First-principles data

With r2SCAN, we obtain for SnZn3Se3Te (R3m, No. 160) a unit cell volume (hexagonal axes, Z = 3) of 658.4 Å³.
Calculations on KTl2UI6 (R3) with r2SCAN+U yield a unit cell volume (hexagonal axes) of 1470 Å³ and a number of atoms in the cell of 30.
With r2SCAN, we obtain for Ti3Al2O (P4_132, No. 213) a unit cell volume of 326.4 Å³ and a number of formula units Z of 4.
With PBEsol, we obtain for NbMnIrAl (F-43m, No. 216) a unit cell volume of 222.1 Å³ and a number of atoms in the cell of 16.
With r2SCAN, we obtain for Sn3Si4Ge (R3) a unit cell volume (hexagonal axes, 24 atoms) of 558.9 Å³.
Calculations on TiNiCo6 (Fm-3m) with MACE-MPA-0 (machine-learned potential) yield a unit cell volume (Z = 4) of 362.4 Å³.
With rVV10, we obtain for TiSnS2Se2 (Cm) a unit cell volume of 286.2 Å³ and a number of atoms in the cell of 12.
With PBE, we obtain for In2GaAlO4 (P-3m1, No. 164) a unit cell volume of 101.3 Å³, a number of formula units Z of 1 and a volume per atom of 12.66 Å³.
Calculations on Ag4Te3SeS2 (Cm, No. 8) with SG4 yield a unit cell volume of 496.5 Å³ and a number of formula units Z of 2.
With r2SCAN+rVV10, we obtain for Tl2PdI4Br2 (P2_1/c, No. 14) a unit cell volume of 599.6 Å³ and a number of atoms in the cell of 18.
With r2SCAN, we obtain for Y2Ni4RhAs3 (P-4m2) a unit cell volume of 156.2 Å³ and a number of formula units Z of 1.
Calculations on AuPb4 (Ccce) with r2SCAN yield a unit cell volume of 582.8 Å³, a number of atoms in the cell of 20 and a volume per atom of 29.14 Å³.